Boltzmann equation in r²SCAN+rVV10 gives Sn2GeTe3 in P3m1, no. 156 (temperature: 300) a κ_l,avg (300 K, phonon BTE, r2SCAN) of 1.38 W/(m K), a κ_lat along the lowest-conductivity axis (T = 300 K, BTE, r²SCAN) of 1.10 W/(m K), a κ_ph anisotropy ratio (max/min, 300 K, r2SCAN-BTE) of 1.38, a ⟨Γ/ω⟩ (phonon BTE, r2SCAN, 300 K) of 3.44 % and a wave-like tunneling fraction of the lattice thermal conductivity at room temperature from the Boltzmann transport equation with r2SCAN of 15.53 %.